Calculations on tetragonal MgWNi6 [P4/mmm] with r²SCAN yield a cell volume V (Z = 1) of 92.96 Å³.
With r²SCAN, we obtain for rhombohedral ThZnAsN [R-3m] a cell volume V (hexagonal axes, Z = 6) of 459.8 Å³.
Calculations on monoclinic GaSi2GeC3N [Pm] with PBEsol yield a cell volume V (8 atoms) of 87.25 Å³.
With r2SCAN+rVV10, we obtain for (NO2)BiF6 [Cmmm] a cell volume V of 271.4 Å³ and a number of formula units Z of 2.
Calculations on Li2BaHfO4 [I-42m] with r²SCAN yield a cell volume V of 224.5 Å³, a number of atoms in the cell of 16 and a volume per atom of 14.03 Å³.
Calculations on rhombohedral TaIrCuNi3 [R3m] with HSE06 yield a cell volume V (hexagonal axes, Z = 3) of 217.0 Å³.
Calculations on rhombohedral RbScTe2 [R-3m] with PBEsol yield a cell volume V (hexagonal axes, Z = 3) of 393.8 Å³.
Calculations on monoclinic In2Ga4TeS3Se2 [Cm] with rVV10 yield a cell volume V (Z = 2) of 650.8 Å³ and a volume per atom of 27.12 Å³.
With r²SCAN, we obtain for tetragonal Na2CdSiO4 [I-42m] a cell volume V (Z = 2) of 216.0 Å³.
Calculations on Ti3InN [Pm-3m] with LDA yield a cell volume V of 69.65 Å³, a number of atoms in the cell of 5 and a volume per atom of 13.93 Å³.
Calculations on orthorhombic WCu [Cmme] with SevenNet-l3i5 (machine-learned potential) yield a cell volume V (8 atoms) of 112.8 Å³.
With MACE-MPA-0 (machine-learned potential), we obtain for orthorhombic Fe3CoPt3Ni5 [Pmmm] a cell volume V (12 atoms) of 150.5 Å³ and a volume per atom of 12.54 Å³.
With PET-OMat-S (machine-learned potential), we obtain for monoclinic NaAlSe2 [C2] a cell volume V of 607.8 Å³, a number of formula units Z of 4 and a volume per atom of 37.99 Å³.
Calculations on trigonal KNaAg2Se2 [P-3m1] with PET-OMAD-S (machine-learned potential) yield a cell volume V (6 atoms) of 143.8 Å³.
Calculations on tetragonal Ba2ScSnO6 [P4/mmm] with r2SCAN+D3(BJ)-ATM yield a cell volume V (10 atoms) of 142.7 Å³.
With PBE, we obtain for trigonal Zr2CN [P-3m1] a cell volume V of 151.5 Å³, a number of formula units Z of 3 and a volume per atom of 12.63 Å³.